First-principles data

1. Pd3Te2 (Cmcm): r²SCAN mass density 9.62 g/cm^3, E<sub>hull</sub> (compound itself excluded from the hull) 63 meV/atom, atomization energy per atom 3.70 eV/atom, total DOS at the Fermi energy 0.52 per eV per atom [experiment: density 9.87 g/cm³ (Rh3Te2 type, X-ray density, X-ray diffraction)]
2. TiNb<sub>2</sub>AlB<sub>8</sub> (P6/mmm, #191): r²SCAN unscreened free-carrier plasma energy ħω_p 5.18 eV, lowest of the three principal unscreened plasma energies 4.86 eV, −ε′/ε″ (633 nm) 0.07, total solar absorptance of an opaque surface 41 %, light transmittance τ<sub>v</sub> of a 10 nm layer 23 %, hyperbolic spectral bandwidth Δ(ħω) 0.00 eV